Computed values

hcp hafnium (space group P6_3/mmc, No. 194) | DFT-r2SCAN | unit-cell volume: 44.53 Å³ | number of atoms in the cell: 2
cubic Sn3Ge5 (tin germanide) (space group P-43m, No. 215) | revTPSS | conventional cell volume: 219.8 Å³ | number of formula units Z: 1 | volume per atom: 27.48 Å³
rhombohedral CrSnTe3 (chromium tin telluride) (space group R-3, No. 148) | DFT (LDA) | unit cell volume (hexagonal axes, Z = 6): 844.6 Å³ | volume per atom: 28.15 Å³
monoclinic BaGe2Cl6 (space group C2/m, No. 12) | vdW-DF-cx | unit cell volume (Z = 2): 518.6 Å³ | volume per atom: 28.81 Å³